{"compound": "Mo₂RhAl₅", "space_group": "P4/mmm", "method": "GGA-PBEsol", "unit cell volume [Å³]": 117.8, "number of atoms in the cell": 8, "volume per atom [Å³]": 14.72}